{"compound": "NbS2", "space_group": "#166", "method": "r2SCAN", "density of states within about 0.4 eV of the Fermi level [states/eV per atom]": 0.512}
{"compound": "NiVO4", "space_group": "#12", "system": "uniaxial ε_[010] = +3%, ε_⊥ = 0", "method": "PBEsol", "density of states within about 0.4 eV of the Fermi level [states/eV per atom]": 0.382, "spin polarisation near the Fermi level [%]": 17.33, "largest spin moment on one atom [μB]": 0.229}
{"compound": "Ni3Pd6Sn2Bi", "space_group": "#156", "method": "HSE06", "density of states within about 0.4 eV of the Fermi level [states/eV per atom]": 0.398}
{"compound": "Ir3PtGe4", "space_group": "#6", "system": "neutral point defect v_Ir (site 1 of 3), supercell size: 32 atoms", "method": "HSE06", "density of states within about 0.4 eV of the Fermi level [states/eV per atom]": 0.236}
{"compound": "BaNi2Ga", "space_group": "#166", "method": "PBEsol", "density of states within about 0.4 eV of the Fermi level [states/eV per atom]": 0.679}
{"compound": "Ba3ZrRu2O9", "space_group": "#194", "system": "point defect W_Ru, sublattice concentration 1/4", "method": "HSE06", "remark": "doubtful: the run may have ended in a false, metastable or unconverged electronic or spin state", "density of states within about 0.4 eV of the Fermi level [states/eV per atom]": 0.285}
{"compound": "TaW3Se7Te", "space_group": "#156", "system": "point defect Bi_Te, sublattice concentration 1/4", "method": "HSEsol", "density of states within about 0.4 eV of the Fermi level [states/eV per atom]": 0.148}
{"compound": "Hf4SiP", "space_group": "#124", "system": "vanadium-for-Hf substitution, sublattice concentration 1/16", "method": "HSE06", "density of states within about 0.4 eV of the Fermi level [states/eV per atom]": 0.339}
{"compound": "CoAl6Ge2", "space_group": "#157", "system": "neutral point defect v_Al (10-fold site), supercell size: 27 atoms", "method": "PBEsol", "density of states within about 0.4 eV of the Fermi level [states/eV per atom]": 0.322}
{"compound": "K2AuBr4", "space_group": "#123", "method": "HSEsol", "remark": "doubtful: a missing or small moment may come from starting with too little spin, or none", "density of states within about 0.4 eV of the Fermi level [states/eV per atom]": 0.271}
{"compound": "ordered Ge2.5Si1.5C3", "space_group": "#8", "method": "r2SCAN+rVV10", "density of states within about 0.4 eV of the Fermi level [states/eV per atom]": 0.098}
{"compound": "Au6CuIn3", "space_group": "R-3", "system": "Pd substituting for Au (next to 5 Au, 1 Cu and 5 In), 1 in 24", "method": "PBEsol", "density of states within about 0.4 eV of the Fermi level [states/eV per atom]": 0.317}
{"compound": "ZrNbC", "space_group": "P-3m1", "system": "2 + 2 superlattice", "method": "HSEsol", "density of states within about 0.4 eV of the Fermi level [states/eV per atom]": 0.471}
{"compound": "Cr3Nb4N7", "space_group": "#166", "system": "at a pressure of 6 GPa", "method": "PBEsol", "remark": "doubtful: two programs disagree under PBEsol", "density of states within about 0.4 eV of the Fermi level [states/eV per atom]": 0.559, "spin polarisation near the Fermi level [%]": 22.20, "largest spin moment on one atom [μB]": 2.437}
{"compound": "Ti6Nb4CoPd", "space_group": "#139", "method": "HSE06", "density of states within about 0.4 eV of the Fermi level [states/eV per atom]": 1.033}
{"compound": "A15 Mo3Al", "space_group": "#223", "method": "MS1", "density of states within about 0.4 eV of the Fermi level [states/eV per atom]": 0.425}